DFT results

Calculations on RbAsBr4 [Cmcm] with r2SCAN+rVV10 yield an electron mass within layers of 0.10 m_e, an electron density of states mass of 1.1 m_e, an effective density of conduction states at 300 K of 2.8e+19 per cm³, a distance to the next conduction band of 0.18 eV, a hole mass of 0.31 m_e and a hole mass within layers of 0.21 m_e.
Calculations on orthorhombic SiP2 [Pnma] with r2SCAN+rVV10 yield an electron mass within layers of 0.28 m_e, an electron density of states mass of 1.9 m_e, an effective density of conduction states at 300 K of 6.8e+19 per cm³, a distance to the next conduction band of 0.00 eV, a hole mass of 1.1 m_e and a hole mass within layers of 0.95 m_e.
Calculations on Tl2Te2O5 [P2_1/c] with r2SCAN+rVV10 yield an electron mass within layers of 0.54 m_e, an electron density of states mass of 1.0 m_e, an effective density of conduction states at 300 K of 2.6e+19 per cm³, a distance to the next conduction band of 0.11 eV, a hole mass of 2.0 m_e and a hole mass within layers of 2.8 m_e.
With r2SCAN+rVV10, we obtain for AgHg2InBr4 [P1] an electron mass within layers of 0.74 m_e, an electron density of states mass of 1.0 m_e, an effective density of conduction states at 300 K of 2.6e+19 per cm³, a distance to the next conduction band of 0.61 eV, a hole mass of 0.55 m_e and a hole mass within layers of 0.46 m_e.
With r2SCAN+U+rVV10, we obtain for Tl2CoCl2F2 [C2/m] an electron mass within layers of 8.2 m_e, an electron density of states mass of 11 m_e, an effective density of conduction states at 300 K of 9e+20 per cm³, a distance to the next conduction band of its spin of 0.39 eV, a hole mass of 2.0 m_e and a hole mass within layers of 1.6 m_e.
With r2SCAN+rVV10, we obtain for Li2PuCl8 [C2/m] an electron mass within layers of 14 m_e, an electron density of states mass of 11 m_e, an effective density of conduction states at 300 K of 9.8e+20 per cm³, a distance to the next conduction band of its spin of 0.31 eV, a distance to the conduction bottom of the other spin of 0.97 eV and a hole mass of 4.7 m_e.
Calculations on orpiment (As2S3) [P2_1/c] with r2SCAN+rVV10 yield an electron mass within layers of 1.6 m_e, an electron density of states mass of 3.6 m_e, an effective density of conduction states at 300 K of 1.7e+20 per cm³, a distance to the next conduction band of 0.00 eV, a hole mass of 1.1 m_e and a hole mass within layers of 1.0 m_e.
Calculations on SrSI [C2/m] with r2SCAN+rVV10 yield an electron mass within layers of 2.3 m_e, an electron density of states mass of 4.2 m_e, an effective density of conduction states at 300 K of 2.2e+20 per cm³, a distance to the next conduction band of 0.66 eV, a hole mass of 1.8 m_e and a hole mass within layers of 2.1 m_e.
With r2SCAN+rVV10, we obtain for As2SO6 [P21212] an electron mass within layers of 1.9 m_e, an electron density of states mass of 2.9 m_e, an effective density of conduction states at 300 K of 1.2e+20 per cm³, a distance to the next conduction band of 0.00 eV, a hole mass of 1.8 m_e and a hole mass within layers of 2.4 m_e.
With r2SCAN+rVV10, we obtain for KH2At [P2_1/m] an electron mass within layers of 0.36 m_e, an electron density of states mass of 0.51 m_e, an effective density of conduction states at 300 K of 9.2e+18 per cm³, a distance to the next conduction band of 0.91 eV, a hole mass of 1.6 m_e and a hole mass within layers of 1.1 m_e.
With r2SCAN+rVV10, we obtain for PbZrCl6 [C2/m] an electron mass within layers of 1.5 m_e, an electron density of states mass of 4.0 m_e, an effective density of conduction states at 300 K of 2e+20 per cm³, a distance to the next conduction band of 0.03 eV, a hole mass of 0.75 m_e and a hole mass within layers of 0.50 m_e.
With r2SCAN+rVV10, we obtain for TlHg2PuBr8 [P-1] an electron mass within layers of 31 m_e, an electron density of states mass of 13 m_e, an effective density of conduction states at 300 K of 1.2e+21 per cm³, a distance to the next conduction band of its spin of 0.00 eV, a distance to the conduction bottom of the other spin of 0.06 eV and a hole density of states mass of 18 m_e.
With r2SCAN+rVV10, we obtain for C6H6CdN10O2S [P-1] an electron mass within layers of 5.5 m_e, an electron density of states mass of 7.9 m_e, an effective density of conduction states at 300 K of 5.6e+20 per cm³, a distance to the next conduction band of 0.13 eV, a hole mass of 10 m_e and a hole mass within layers of 13 m_e.
With r2SCAN+rVV10, we obtain for Hg2SiF6 [P-1] an electron mass within layers of 1.6 m_e, an electron density of states mass of 5.3 m_e, an effective density of conduction states at 300 K of 3.1e+20 per cm³, a distance to the next conduction band of 2.72 eV, a hole mass of 2.6 m_e and a hole mass within layers of 2.7 m_e.
With r2SCAN+rVV10, we obtain for AgBr7 [P-1] an electron mass within layers of 0.39 m_e, an electron density of states mass of 1.6 m_e, an effective density of conduction states at 300 K of 4.9e+19 per cm³, a distance to the next conduction band of 0.14 eV, a hole mass of 2.5 m_e and a hole mass within layers of 2.3 m_e.
With r2SCAN+rVV10, we obtain for PbSbS2Cl [P2_1/m] an electron mass within layers of 0.23 m_e, an electron density of states mass of 1.6 m_e, an effective density of conduction states at 300 K of 5e+19 per cm³, a distance to the next conduction band of 0.72 eV, a hole mass of 1.5 m_e and a hole mass within layers of 1.1 m_e.
Calculations on GeAsTe [Pnna] with r2SCAN+rVV10 yield an electron mass within layers of 0.72 m_e, an electron density of states mass of 0.96 m_e, an effective density of conduction states at 300 K of 2.4e+19 per cm³, a distance to the next conduction band of 0.05 eV, a hole mass of 1.6 m_e and a hole mass within layers of 1.8 m_e.
With r2SCAN+rVV10, we obtain for Pd2CrO6 [P-1] an electron mass within layers of 3.1 m_e, an electron density of states mass of 4.8 m_e, an effective density of conduction states at 300 K of 2.6e+20 per cm³, a distance to the next conduction band of its spin of 1.32 eV, a distance to the conduction bottom of the other spin of 1.09 eV and a hole mass of 2.6 m_e.
With r2SCAN+U+rVV10, we obtain for FeBAs2O6 [C2/c] an electron mass within layers of 15 m_e, an electron density of states mass of 9.7 m_e, an effective density of conduction states at 300 K of 7.6e+20 per cm³, a distance to the next conduction band of its spin of 0.12 eV, a hole mass of 5.3 m_e and a hole mass within layers of 5.9 m_e.
Calculations on Tl2RuBrCl5 [Fmm2] with r2SCAN+rVV10 yield an electron mass within layers of 5.7 m_e, an electron density of states mass of 8.1 m_e, an effective density of conduction states at 300 K of 5.8e+20 per cm³, a distance to the next conduction band of its spin of 0.00 eV, a hole mass of 5.1 m_e and a hole mass within layers of 5.7 m_e.
Calculations on CdMn5Cl12 [C2/m] with r2SCAN+U+rVV10 yield an electron mass within layers of 1.3 m_e, an electron density of states mass of 4.6 m_e, an effective density of conduction states at 300 K of 2.5e+20 per cm³, a distance to the next conduction band of its spin of 0.03 eV, a distance to the conduction bottom of the other spin of 0.04 eV and a hole mass of 3.1 m_e.